Calculated properties

When C14H18BrNO3S (P-1) is calculated with r2SCAN+rVV10, the density of states effective mass for electrons is 8.9 m_e, the conduction band effective density of states Nc at 300 K is 6.6e+20 cm^-3, the E_CB2 − E_CB1 is 0.00 eV, the density of states effective mass of holes is 18 m_e, the valence band effective density of states Nv at 300 K is 1.9e+21 cm^-3 and the energy spacing of the two uppermost valence bands is 0.00 eV.

We ran r2SCAN+U+rVV10 on FeCuCl5 (P-1) and found that its density of states effective mass for electrons is 3.2 m_e, its conduction band effective density of states Nc at 300 K is 1.4e+20 cm^-3, its ΔE to next CB (same spin) is 0.16 eV, its mh is 5.3 m_e, its density of states effective mass of holes is 4.8 m_e and its valence band effective density of states Nv at 300 K is 2.6e+20 cm^-3.